Simulation summary

compound  space group  theory  volume of the unit cell [Å³]  number of formula units Z
orthorhombic Hf$_2$Ag  Cmmm, orthorhombic  GGA-PBEsol  234.9  4